Computed values

Q: What does r²SCAN give for Nb6WGa (space group Pm-3)?
A: The nearest neighbours (Nb–Nb) is 2.54 Å, the nearest neighbours (Nb–W) is 2.89 Å and the nearest neighbours (Nb–Ga) is 2.91 Å.

Task: estimate the r²SCAN result for monoclinic Sr3NiZn3 intermetallic (space group C2/m).
Answer: nearest neighbours (Ni–Zn) 2.46 Å, nearest neighbours (Zn–Zn) 2.70 Å and nearest neighbours (Sr–Zn) 3.13 Å